DFT results

We ran DFT (r2SCAN) on CoNi₂ in P3̄m1, No. 164 and found that its energy above hull (E_hull) is 19 meV/atom, its cohesive energy (E_coh) is 4.68 eV/atom, its Fermi-level density of states is 0.98 per eV per atom, its γ_bare is 6.93 mJ/(mol K²) and its mass per unit volume is 9.23 g/cm³.
When Ho₃Cu₃AlSi₂ in Cmc2₁, No. 36 is calculated with PET-OMat, by thermodynamic integration, the m.p. (universal ML force field) is 1293 K, the heat of fusion by a universal potential is 189.0 kJ/mol and the volume change on melting (universal potential) is 4.5 %.
When Sc₅Te₈ in C2/m, No. 12 is calculated with r2SCAN+rVV10, the energy above hull (E_hull) is 29 meV/atom, the cohesive energy (E_coh) is 4.52 eV/atom, the Fermi-level density of states is 0.28 per eV per atom, the γ_bare is 8.7 mJ/(mol K²), the mass per unit volume is 5.28 g/cm³ and the E_form (SOC) is -1.356 eV/atom.
When Y₃ZnAl₃Sn₂ in P6̄2m, No. 189 is calculated with DFT (r2SCAN), the energy above hull (E_hull) is 40 meV/atom, the cohesive energy (E_coh) is 4.04 eV/atom, the Fermi-level density of states is 0.41 per eV per atom, the γ_bare is 8.64 mJ/(mol K²), the mass per unit volume is 5.41 g/cm³ and the E_form (SOC) is -0.587 eV/atom.
When AlZr₆N₄ in Cmcm, No. 63 is calculated with DFT (r2SCAN), the energy above hull (E_hull) is 51 meV/atom, the cohesive energy (E_coh) is 6.68 eV/atom, the Fermi-level density of states is 0.37 per eV per atom, the γ_bare is 9.7 mJ/(mol K²) and the mass per unit volume is 6.61 g/cm³.
We ran DFT (r2SCAN) on BaCu₄TiO(PO₄)₄ in P42₁2, No. 90 and found that its constant-volume heat capacity (Cv, 50 K) is 78 J/(mol K), its constant-volume heat capacity (Cv, 100 K) is 192 J/(mol K), its constant-volume heat capacity (Cv, 200 K) is 354 J/(mol K), its constant-volume heat capacity (Cv, 298 K) is 451 J/(mol K), its constant-volume heat capacity (Cv, 600 K) is 589 J/(mol K) and its constant-volume heat capacity (Cv, 1000 K) is 640 J/(mol K).
When h-TiAl₂ is calculated with DFT (r2SCAN), the vibrational entropy S_vib at T = 50 K is 1.5 J/(mol K), the vibrational entropy S_vib at T = 100 K is 11.4 J/(mol K), the vibrational entropy S_vib at T = 200 K is 40.8 J/(mol K), the vibrational entropy S_vib at T = 298 K is 65.1 J/(mol K), the vibrational entropy S_vib at T = 600 K is 113.4 J/(mol K) and the vibrational entropy S_vib at T = 1000 K is 150.9 J/(mol K).
When Ca₃Ni₂In₅ in P4/mbm, No. 127 is calculated with DFT (r2SCAN), the energy above hull (E_hull) is 28 meV/atom, the cohesive energy (E_coh) is 3.20 eV/atom, the Fermi-level density of states is 0.45 per eV per atom, the γ_bare is 10.7 mJ/(mol K²) and the mass per unit volume is 5.97 g/cm³.
We ran PBEsol+DMFT on Co2PtTe6 in P-31m and found that its electronic specific heat coefficient is 12.492 mJ/(mol K²).
When Ti₆O in P3̄1m, No. 162 is calculated with PBEsol+DMFT, the electronic specific heat coefficient is 13.531 mJ/(mol K²).
We ran DFT (r2SCAN) on La₂ScPt₄Al₃ in P4̄m2, No. 115 and found that its energy above hull (E_hull) is 50 meV/atom, its cohesive energy (E_coh) is 5.72 eV/atom, its Fermi-level density of states is 0.64 per eV per atom, its γ_bare is 15.1 mJ/(mol K²), its mass per unit volume is 9.70 g/cm³ and its E_form (SOC) is -1.166 eV/atom.
When MoCrFe in R-3m is calculated with DFT (r2SCAN), the energy above hull (E_hull) is 230 meV/atom, the cohesive energy (E_coh) is 4.36 eV/atom, the Fermi-level density of states is 1.16 per eV per atom, the γ_bare is 8.22 mJ/(mol K²) and the mass per unit volume is 8.76 g/cm³.
We ran DFT (r2SCAN) on CaMgIrGe₂ in I4̄m2, No. 119 and found that its energy above hull (E_hull) is 93 meV/atom, its cohesive energy (E_coh) is 4.27 eV/atom, its Fermi-level density of states is 0.57 per eV per atom, its γ_bare is 6.75 mJ/(mol K²), its mass per unit volume is 7.06 g/cm³ and its E_form (SOC) is -0.533 eV/atom.
When BaGeIrO₆ in P312, No. 149 is calculated with DFT (r2SCAN), the vibrational entropy S_vib at T = 50 K is 18.9 J/(mol K), the vibrational entropy S_vib at T = 100 K is 54.9 J/(mol K), the vibrational entropy S_vib at T = 200 K is 125.1 J/(mol K), the vibrational entropy S_vib at T = 298 K is 185.4 J/(mol K), the vibrational entropy S_vib at T = 600 K is 318.6 J/(mol K) and the vibrational entropy S_vib at T = 1000 K is 427.5 J/(mol K).
We ran r2SCAN+rVV10 on Ca4As3 in I-43d and found that its energy above hull (E_hull) is 45 meV/atom, its cohesive energy (E_coh) is 3.92 eV/atom, its Fermi-level density of states is 0.76 per eV per atom, its γ_bare is 12.53 mJ/(mol K²) and its mass per unit volume is 3.65 g/cm³.
We ran r2SCAN+rVV10 on Cd₃Zn₂TeSe₄ in Imm2, No. 44 and found that its constant-volume heat capacity (Cv, 50 K) is 104 J/(mol K), its constant-volume heat capacity (Cv, 100 K) is 183 J/(mol K), its constant-volume heat capacity (Cv, 200 K) is 229 J/(mol K), its constant-volume heat capacity (Cv, 298 K) is 240 J/(mol K), its constant-volume heat capacity (Cv, 600 K) is 247 J/(mol K) and its constant-volume heat capacity (Cv, 1000 K) is 249 J/(mol K).
We ran PBEsol+DMFT on Co4Al3Ge in Pmmm (-2% uniaxial strain along [001]) and found that its electronic specific heat coefficient is 16.088 mJ/(mol K²).
We ran DFT (r2SCAN) on La₆PdCu in I4/mmm, No. 139 and found that its energy above hull (E_hull) is 41 meV/atom, its cohesive energy (E_coh) is 4.17 eV/atom, its Fermi-level density of states is 1.04 per eV per atom, its γ_bare is 19.60 mJ/(mol K²) and its mass per unit volume is 6.67 g/cm³.
We ran DFT (r2SCAN) on La₆IrO₁₂ in R3̄, No. 148 and found that its constant-volume heat capacity (Cv, 50 K) is 80 J/(mol K), its constant-volume heat capacity (Cv, 100 K) is 192 J/(mol K), its constant-volume heat capacity (Cv, 200 K) is 332 J/(mol K), its constant-volume heat capacity (Cv, 298 K) is 395 J/(mol K), its constant-volume heat capacity (Cv, 600 K) is 452 J/(mol K) and its constant-volume heat capacity (Cv, 1000 K) is 466 J/(mol K).
When Ta₄Pd in I4/m, No. 87 (pressurized to 2.5 GPa) is calculated with PBEsol+DMFT, the electronic specific heat coefficient is 11.700 mJ/(mol K²).
When Sm₃(BO₃)S₃ in P1̄, No. 2 is calculated with DFT (r2SCAN), the constant-volume heat capacity (Cv, 50 K) is 46 J/(mol K), the constant-volume heat capacity (Cv, 100 K) is 109 J/(mol K), the constant-volume heat capacity (Cv, 200 K) is 171 J/(mol K), the constant-volume heat capacity (Cv, 298 K) is 198 J/(mol K), the constant-volume heat capacity (Cv, 600 K) is 229 J/(mol K) and the constant-volume heat capacity (Cv, 1000 K) is 241 J/(mol K).
When Sr6Mg23Ag in Fm-3m is calculated with a learned potential, quasi-harmonic to first order, at constant pressure, on a structure that the potential relaxed and DFT didn't, the constant-pressure heat capacity at 300 K from a machine-learning potential is 738 J/(mol K).
When NbNiSe₃ in P2₁/m, No. 11 is calculated with r2SCAN+rVV10, the energy above hull (E_hull) is 113 meV/atom, the cohesive energy (E_coh) is 4.62 eV/atom, the Fermi-level density of states is 0.43 per eV per atom, the γ_bare is 5.10 mJ/(mol K²) and the mass per unit volume is 6.02 g/cm³.
We ran a learned potential, harmonic, at constant volume, without any electrons' part, on a structure that the potential relaxed and DFT didn't on Ba₂BiNbO₆ in Cmc2₁, No. 36 and found that its constant-volume heat capacity CV at 298 K (MLIP, harmonic approximation) is 206 J/(mol K).